DFT results

r2SCAN+rVV10 predicts that a neutral vacancy on the Se sublattice (V_Se) in Bi₂TeSe₂ (R3m, No. 160) (Se-rich conditions) has a formation enthalpy of 2.0 eV.